First-principles data

We ran DFT-r2SCAN on CsNbWO6 (Imma) and found that its 2p orbital population per O atom (occupied states) is 4.9 and its mean energy of the filled oxygen 2p states measured from the valence band edge is -2.16 eV.